Calculated properties

wurtzite-derived Mg2SbN3 (space group Cmc21) / derived from diffusion Monte Carlo on cohesion (with LDA's fixed nodes) and from the RPA on formation and cohesion (on r2SCAN's orbitals) / cohesive-energy deficit in the random-phase approximation (RPA) 0.17 eV/atom
ordered Sr0.8Ca0.2Cl2 (space group I4/m) / derived from diffusion Monte Carlo on cohesion (with LDA's fixed nodes) and from the RPA on formation and cohesion (on r2SCAN's orbitals) / cohesive-energy deficit in the random-phase approximation (RPA) 0.17 eV/atom
AsTeSe2 (space group P1) / derived from diffusion Monte Carlo on cohesion (with LDA's fixed nodes) and from the RPA on formation and cohesion (on r2SCAN's orbitals) / cohesive-energy deficit in the random-phase approximation (RPA) 0.12 eV/atom
magnesite (magnesium carbonate) / derived from diffusion Monte Carlo on cohesion (with LDA's fixed nodes) and from the RPA on formation and cohesion (on r2SCAN's orbitals) / cohesive-energy deficit in the random-phase approximation (RPA) 0.31 eV/atom